Calculated properties

SrCuW2O8 [P-1]
functional: r²SCAN shifted to the HSE06 gap
long-wavelength refractive index: 2.00
high-frequency dielectric constant ε∞: 4.01
refractive index at 589 nm: 2.05
Δn (long-wavelength limit): 0.195
birefringence at 589 nm: 0.226
Abbe value: 26

zinc blende BN [F-43m], Sb_{i} diffusion, q = -1
functional: hybrid DFT (HSE06)
migration energy (Em) for three-dimensional transport: 5.65 eV